First-principles data

[DFT (r2SCAN)] Ni2Pt3Zn [P4/mmm]: magnitude of the spin contribution to the nickel magnetic moment in the presence of SOC = 0.95 μB, total spin magnetic moment with spin-orbit coupling = 2.46 μB per formula unit
[r²SCAN+rVV10] triclinic EuP2S7Tl2 [P-1, No. 2]: magnitude of the spin contribution to the europium magnetic moment in the presence of SOC = 6.38 μB, total spin magnetic moment with spin-orbit coupling = 5.98 μB per formula unit
[r²SCAN+U+rVV10] K2TlCrBr6 [P21/c]: magnitude of the spin contribution to the chromium magnetic moment in the presence of SOC = 2.94 μB
[r²SCAN+U] monoclinic Cl6I2In3U [C2/m, No. 12]: magnitude of the spin contribution to the uranium magnetic moment in the presence of SOC = 2.50 μB
[DFT (r2SCAN)] KOsF8 [P4/nmm]: magnitude of the spin contribution to the osmium magnetic moment in the presence of SOC = 0.46 μB
[r²SCAN+rVV10] monoclinic I2NpSe2 [C2/m, No. 12]: magnitude of the spin contribution to the neptunium magnetic moment in the presence of SOC = 3.00 μB
[DFT (r2SCAN)] YbZnN [P4/nmm]: magnitude of the spin contribution to the ytterbium magnetic moment in the presence of SOC = 0.51 μB
[r²SCAN+rVV10] rhombohedral NaS6UY2 [R3, No. 146]: magnitude of the spin contribution to the uranium magnetic moment in the presence of SOC = 1.08 μB, total spin magnetic moment with spin-orbit coupling = 0.93 μB per formula unit
[DFT (r2SCAN)] triclinic CaCm(PO4)2 [P-1, No. 2]: abs(m_s) on Cm (SOC) = 6.03 μB, total spin magnetic moment with spin-orbit coupling = 5.82 μB per formula unit
[r²SCAN+U] monoclinic Co3F12ScTl2 [C2/m, No. 12]: magnitude of the spin contribution to the cobalt magnetic moment in the presence of SOC = 2.82 μB, total spin magnetic moment with spin-orbit coupling = 3.25 μB per formula unit
[DFT (r2SCAN)] monoclinic CuHfSc [C2/m, No. 12]: magnitude of the spin contribution to the scandium magnetic moment in the presence of SOC = 0.24 μB, total spin magnetic moment with spin-orbit coupling = 0.71 μB per formula unit
[r²SCAN+rVV10] monoclinic Bi2K3PuSe6 [C2/m, No. 12]: magnitude of the spin contribution to the plutonium magnetic moment in the presence of SOC = 4.66 μB, total spin magnetic moment with spin-orbit coupling = 4.85 μB per formula unit
[DFT (r2SCAN)] tetragonal FePt2Rh [I4/mmm, No. 139]: magnitude of the spin contribution to the iron magnetic moment in the presence of SOC = 3.43 μB, magnitude of the spin contribution to the rhodium magnetic moment in the presence of SOC = 0.92 μB, magnitude of the spin contribution to the platinum magnetic moment in the presence of SOC = 0.42 μB, total spin magnetic moment with spin-orbit coupling = 4.98 μB per formula unit
[DFT (r2SCAN)] monoclinic Fe2LiN3Yb2 [C2/c, No. 15]: magnitude of the spin contribution to the iron magnetic moment in the presence of SOC = 2.22 μB
[r²SCAN+rVV10] rhombohedral K4Pu3Se8Ti [R-3m, No. 166]: magnitude of the spin contribution to the plutonium magnetic moment in the presence of SOC = 4.63 μB, magnitude of the spin contribution to the titanium magnetic moment in the presence of SOC = 0.99 μB, total spin magnetic moment with spin-orbit coupling = 15.56 μB per formula unit
[DFT (r2SCAN)] tetragonal Mo2Ta3V [P4/mmm, No. 123]: magnitude of the spin contribution to the vanadium magnetic moment in the presence of SOC = 1.56 μB
[r²SCAN+U] rhombohedral F6FeYb [R-3, No. 148]: magnitude of the spin contribution to the ytterbium magnetic moment in the presence of SOC = 0.82 μB, magnitude of the spin contribution to the iron magnetic moment in the presence of SOC = 4.11 μB, total spin magnetic moment with spin-orbit coupling = 4.12 μB per formula unit
[DFT (r2SCAN)] monoclinic CsF5Pu [C2/c, No. 15]: magnitude of the spin contribution to the plutonium magnetic moment in the presence of SOC = 3.30 μB, total spin magnetic moment with spin-orbit coupling = 3.85 μB per formula unit
[DFT (r2SCAN)] FeRh4Pt [P4/mmm]: magnitude of the spin contribution to the iron magnetic moment in the presence of SOC = 3.19 μB
[DFT (r2SCAN)] tetragonal FeMn2Ta3 [P4/mmm, No. 123]: magnitude of the spin contribution to the iron magnetic moment in the presence of SOC = 1.46 μB, total spin magnetic moment with spin-orbit coupling = 0.81 μB per formula unit
[r²SCAN+U] cubic CdO12Pu3Rb4 [Im-3m, No. 229]: magnitude of the spin contribution to the plutonium magnetic moment in the presence of SOC = 1.82 μB
[r²SCAN+U] trigonal MoO6TaTi [P-31c, No. 163]: magnitude of the spin contribution to the molybdenum magnetic moment in the presence of SOC = 1.82 μB
[DFT (r2SCAN)] orthorhombic CoPd2Te2 [Ibam, No. 72]: magnitude of the spin contribution to the cobalt magnetic moment in the presence of SOC = 0.46 μB
[r²SCAN+rVV10] monoclinic BiBr6Gd [C2, No. 5]: magnitude of the spin contribution to the gadolinium magnetic moment in the presence of SOC = 6.95 μB, total spin magnetic moment with spin-orbit coupling = 6.98 μB per formula unit
[r²SCAN+U] monoclinic F5MoPb [C2/c, No. 15]: magnitude of the spin contribution to the molybdenum magnetic moment in the presence of SOC = 1.71 μB
[r²SCAN+U] trigonal FeO6SbTi [P-31c, No. 163]: magnitude of the spin contribution to the iron magnetic moment in the presence of SOC = 4.10 μB
[r²SCAN+rVV10] Fr2PdP [Amm2]: magnitude of the spin contribution to the palladium magnetic moment in the presence of SOC = 0.15 μB
[DFT (r2SCAN)] tetragonal CoPt15Zn4 [P4/mmm, No. 123]: magnitude of the spin contribution to the cobalt magnetic moment in the presence of SOC = 2.32 μB
[DFT (r2SCAN)] Ba2AmTaO6 [C2/m]: magnitude of the spin contribution to the americium magnetic moment in the presence of SOC = 5.17 μB, total spin magnetic moment with spin-orbit coupling = 5.84 μB per formula unit
[r²SCAN+rVV10] orthorhombic CoFr2Se2 [Ibam, No. 72]: magnitude of the spin contribution to the cobalt magnetic moment in the presence of SOC = 2.31 μB
[DFT (r2SCAN)] tetragonal Cu3Hf2 [I4/mmm, No. 139]: magnitude of the spin contribution to the hafnium magnetic moment in the presence of SOC = 0.18 μB
[r²SCAN+rVV10] NaPb2PuBr8 [P-1]: magnitude of the spin contribution to the plutonium magnetic moment in the presence of SOC = 4.63 μB, total spin magnetic moment with spin-orbit coupling = 4.85 μB per formula unit